Computed values

compound	space group	theory	remark	result
ScZrMo4 intermetallic	No. 216	DFT (r2SCAN)	-	unit cell volume 435.4 Å³; number of formula units Z 4
As3 Cd2 Sb1 Si2	No. 5	hybrid DFT (HSE06)	-	unit cell volume 406.2 Å³; number of atoms in the cell 16
Ba2CoAl intermetallic	No. 160	PET-OMat-S (machine-learned potential)	-	volume of the conventional unit cell (hexagonal axes) 439.3 Å³; number of formula units Z 3
Ge1 Ni6 Sc4 Si1	No. 164	DFT (r2SCAN)	-	unit-cell volume 166.5 Å³; number of formula units Z 1
CsRbAu6Se4	Cm	DFT-PBEsol	-	volume of the conventional unit cell 589.5 Å³; number of atoms in the cell 24
As1 Bi3 Se1 Te5	No. 8	GFN1-xTB (tight binding)	-	unit-cell volume 558.8 Å³; number of formula units Z 2; volume per atom 27.94 Å³
Al3 As1 In1 N3	No. 6	hybrid DFT (HSE06)	-	unit cell volume 112.1 Å³; number of atoms in the cell 8
AuAgGe4P4	P2/c	PET-OMAD-S (machine-learned potential)	-	volume of the unit cell 384.1 Å³; number of atoms in the cell 20
wurtzite InP	-	PET-OMAD-S+D3(BJ) (machine-learned potential)	-	unit cell volume (Z = 2) 98.72 Å³
Mn3CdO6 (manganese cadmium oxide)	No. 65	PBE+U	-	unit-cell volume 228.2 Å³; number of atoms in the cell 20
AgI	F-43m	r2SCAN+rVV10	-	cell volume V (8 atoms) 276.9 Å³; volume per atom 34.61 Å³
BaCa2I6 (barium calcium iodide)	No. 166	rVV10	-	unit cell volume (hexagonal axes) 1170 Å³; number of atoms in the cell 27
C6H8O5	No. 13	r2SCAN+rVV10	-	cell volume 608.0 Å³; number of atoms in the cell 76
VNi3AlGa intermetallic	No. 99	PET-OMat-S (machine-learned potential)	-	unit cell volume 72.65 Å³; number of formula units Z 1; volume per atom 12.11 Å³
Pt7NiGe2Si6	Pm	DFT (LDA)	-	unit-cell volume 235.2 Å³; number of atoms in the cell 16; volume per atom 14.70 Å³
Ag2HgI3Br	Cm	r2SCAN+rVV10	-	volume of the conventional unit cell 491.3 Å³; number of formula units Z 2
Mo3InO9 (molybdenum indium oxide)	No. 183	DFT-PBEsol	-	unit cell volume 182.7 Å³; number of atoms in the cell 13
AlNiP	P4/nmm	PET-OMat-S (machine-learned potential)	-	unit cell volume 79.40 Å³; number of atoms in the cell 6; volume per atom 13.23 Å³
monoclinic GeP	C2/m	HSEsol	-	cell volume V (24 atoms) 514.6 Å³
Br2 I4 Rb2 Tc1	No. 12	CHGNet 0.3.0 (machine-learned potential)	-	unit-cell volume (Z = 2) 743.2 Å³
Ta5Mo3	Pmm2	hybrid DFT (HSE06)	-	unit cell volume (Z = 1) 135.7 Å³
W	Fm-3m	DFT (LDA)	-	volume of the conventional unit cell (4 atoms) 62.81 Å³
CaZnBr2 (calcium zinc bromide)	No. 166	MS-PBEl	doubtful: it relaxed to a cell whose proportions differ from the given one's by over 8%	cell volume V (hexagonal axes, Z = 3) 607.4 Å³; volume per atom 50.62 Å³
TaNbN2	Imm2	DFT-PBE	-	unit cell volume 175.0 Å³; number of atoms in the cell 16
Li3PbSb3Te7	R3	r2SCAN+rVV10	-	cell volume V (hexagonal axes, 42 atoms) 1224 Å³
Na2AgI4 (sodium silver iodide)	No. 8	r2SCAN+rVV10	-	conventional cell volume (Z = 4) 966.0 Å³
Heusler Rh2MnSn	-	DFT (r2SCAN)	-	cell volume (16 atoms) 244.5 Å³
S3 Si1 Y4	No. 139	DFT (r2SCAN)	-	unit cell volume 355.0 Å³; number of formula units Z 2
RhGe	Pnma	DFT (r2SCAN)	-	volume of the conventional unit cell (8 atoms) 120.7 Å³
Ge1 Hf1 O4	No. 65	SevenNet-l3i5 (machine-learned potential)	-	volume of the unit cell (12 atoms) 134.7 Å³
Ge1 Mo2 N1	No. 194	DFT (r2SCAN)	-	cell volume 101.8 Å³; number of formula units Z 2
Mg2Ir2Ga3 intermetallic	No. 12	DFT-PBEsol	-	conventional cell volume 234.2 Å³; number of formula units Z 2